DFT results

BiCaO$_6$Te in P-31c, #163 by DFT (r2SCAN) → energy above hull (E$_{hull}$) 97 meV atom⁻¹, cohesive energy per atom 4.23 eV/atom, D$_{calc}$ 6.08 g/cm³, formation enthalpy with spin-orbit coupling -1.536 eV/atom
KNbO$_6$Y$_2$ in C2/m, #12 by DFT (r2SCAN) → energy above hull (E$_{hull}$) 13 meV atom⁻¹, cohesive energy per atom 6.57 eV/atom, D$_{calc}$ 4.84 g/cm³
BaS$_2$Zn in Pnma, #62 by r²SCAN+rVV10 → energy above hull (E$_{hull}$) 27 meV atom⁻¹, cohesive energy per atom 4.22 eV/atom, D$_{calc}$ 4.53 g/cm³
NbOTe4Cl4 in P-1 by r²SCAN+rVV10 → energy above hull (E$_{hull}$) 4 meV atom⁻¹, cohesive energy per atom 3.58 eV/atom, D$_{calc}$ 4.37 g/cm³, formation enthalpy with spin-orbit coupling -1.094 eV/atom